ScAsS (space group P3m1), spin-orbit: if heavy / r2SCAN with the coupling to phonons / r2SCAN electronic specific heat coefficient γ, including any spin-orbit correction: 2.61 mJ/(mol K²)
ZnZr$_2$C (space group Cmcm) / r2SCAN with the coupling to phonons / r2SCAN electronic specific heat coefficient γ, including any spin-orbit correction: 4.54 mJ/(mol K²)
delta-SnAu / Eliashberg theory (on r2SCAN's linear response, with PBEsol's spin-orbit correction) / r2SCAN electronic specific heat coefficient γ, including any spin-orbit correction: 2.40 mJ/(mol K²) / T$_c$ (anisotropic Eliashberg, r2SCAN, any SOC correction included): 0.9 K / λ: 0.549 / superconducting critical temperature T$_c$ (isotropic Migdal–Eliashberg, r2SCAN, with any spin–orbit coupling correction): 0.8 K / clean-limit λ$_L$ (r2SCAN, SOC-corrected where applicable): 34 nm / clean-limit coherence length (r2SCAN, with any SOC correction): 1335 nm
Mo$_2$W$_3$Nb (space group Imma) / Eliashberg theory (on r2SCAN's linear response, with PBEsol's spin-orbit correction) / r2SCAN electronic specific heat coefficient γ, including any spin-orbit correction: 7.24 mJ/(mol K²) / T$_c$ (anisotropic Eliashberg, r2SCAN, any SOC correction included): 0.0 K / λ: 0.24 / isotropic Eliashberg T$_c$: 0.0 K / electron–phonon coupling constant times mean square phonon energy (r2SCAN, including any spin–orbit correction): 129 meV² / ω$_{log}$ (r2SCAN, with any SOC correction): 21.1 meV
AgCu$_7$ (space group Pmmm) / r2SCAN with the coupling to phonons / r2SCAN electronic specific heat coefficient γ, including any spin-orbit correction: 6.06 mJ/(mol K²)
GaZr$_2$N (space group P6$_3$/mmc) / r2SCAN with the coupling to phonons / r2SCAN electronic specific heat coefficient γ, including any spin-orbit correction: 4.68 mJ/(mol K²)
Pd$_4$Sr$_2$P$_3$ (space group I$\bar{4}$m2) / r2SCAN with the coupling to phonons / r2SCAN electronic specific heat coefficient γ, including any spin-orbit correction: 10.13 mJ/(mol K²)
NaC$_6$ (space group R$\bar{3}$m), spin-orbit: if heavy / r2SCAN with the coupling to phonons / r2SCAN electronic specific heat coefficient γ, including any spin-orbit correction: 6.39 mJ/(mol K²)
Al$_{12}$Re (space group Im$\bar{3}$) / Eliashberg theory (on r2SCAN's linear response, with PBEsol's spin-orbit correction) / r2SCAN electronic specific heat coefficient γ, including any spin-orbit correction: 8.23 mJ/(mol K²) / T$_c$ (anisotropic Eliashberg, r2SCAN, any SOC correction included): 0.0 K / λ: 0.24 / superconducting critical temperature T$_c$ (isotropic Migdal–Eliashberg, r2SCAN, with any spin–orbit coupling correction): 0.0 K / electron–phonon coupling constant times mean square phonon energy (r2SCAN, including any spin–orbit correction): 238 meV² / ω$_{log}$: 27.0 meV
Al$_2$Nb$_3$ (space group P4/mbm) / r2SCAN with the coupling to phonons / r2SCAN electronic specific heat coefficient γ, including any spin-orbit correction: 4.98 mJ/(mol K²)
ZnHo$_5$Se$_4$ (space group I4/m) / r2SCAN with the coupling to phonons / r2SCAN electronic specific heat coefficient γ, including any spin-orbit correction: 9.63 mJ/(mol K²)